Simulation summary

compound & space group & method & result \\
\hline
Al$_{2}$MgSe$_{4}$ & I$\bar{4}$2m, No. 121 & r²SCAN+D3(BJ) & cell volume (Z = 2) 345.6 Å³ \\
V$_{2}$Se$_{5}$ & P2$_{1}$/m, No. 11 & rev-vdW-DF2 & cell volume 316.1 Å³; number of atoms in the cell 14 \\